Simulation summary

compound  functional  remark  calculated band gap E_g excluding band-tail states [eV]
non-crystalline Ge14Si11As16Se59  HSE06  a learned potential made the glass  2.335